Computed values

hafnium tantalum selenide HfTaSe₄ (space group P2/m, no. 10) | r2SCAN+rVV10 | out-of-plane distance between a layer's outermost nuclei: 3.22 Å | layer strain upon isolation from the bulk: 0.0 % | interlayer d-spacing of the bulk: 6.39 Å | shortest interlayer contact distance d_min: 3.78 Å
Al(111) deposited on Hf-terminated SrHfO₃(010) | r2SCAN+rVV10 | metal–substrate distance: 2.34 Å
intermetallic Nb₂Ni₅Pd₅ (space group Pmmm, no. 47) | WC | density of states N(E) averaged over approximately EF ± 0.4 eV: 0.840 states/eV per atom
Ba₆TeS₄ (space group Cmcm, no. 63), at 300 kelvin | r2SCAN+rVV10 (remark: metallic, and in good metals electrons carry most of the heat; the lattice part leaves out scattering by electrons, so may be too high) | lattice thermal conductivity (kL): 2.0 W m-1 K-1 | kL (no isotope scattering): 2.0 W m-1 K-1 | phonon thermal conductivity for a grain size of 100 nm: 1.5 W m-1 K-1 | thermal diffusivity of the lattice: 1.8 mm²/s | volumetric specific heat at constant volume: 1.12 MJ/(m³ K) | anharmonic phonon linewidth as a percentage of phonon frequency (weighted by heat capacity): 1.4
rubidium vanadium bromide RbV₂Br₆ (space group C2/m, no. 12) | HSE06 hybrid DFT | maximum absolute local magnetic moment on V (atomic-sphere integration): 2.53 μ_B
Bi₄Se₃S₃ (space group Pmc2₁, no. 26) | r2SCAN and r2SCAN+rVV10 | high-frequency dielectric constant: 13.6 | ionic dielectric constant: 57.1 | optical index n: 3.69 | optical anisotropy Δn: 0.603 | normal-incidence reflectivity from ε∞: 0.329 | clamped-ion polarisability: 51.3 Å³ per formula unit
bismuth selenide Bi₂Se₅ (space group P-3, no. 147) | r2SCAN+rVV10 | ΔEf: -0.3 eV per atom
intermetallic Sr₂Ag₅Ga₄ (space group Fmmm, no. 69) | r2SCAN meta-GGA | PDOS(EF) of strontium 4d orbitals per eV per atom of Sr: 0.46 | PDOS(EF) of silver 4d orbitals per eV per atom of Ag: 0.056 | PDOS(EF) of gallium 4s orbitals per eV per atom of Ga: 0.063 | PDOS(EF) of gallium 4p orbitals per eV per atom of Ga: 0.51